Computed values

Crystal  Method  Remark  n-SBH [eV]  p-SBH [eV]
single-layer HfSe2 contacted by Ir(100)  r2SCAN+rVV10 with HSE06 band edges  the sheet didn't stay whole; this method failed a lab check: a barrier's change between two contacts, against spectra  0.844  0.292